Calculated properties

At the vdW-DF2 level, HfTi5Mo2Ga4 in C2/m (remark: doubtful: it includes the strain energy of another functional's geometry) shows an enthalpy of mixing ΔH_mix from the Cmmm end members Ti3MoGa2 and Hf3MoGa2 of 24.91 meV/atom.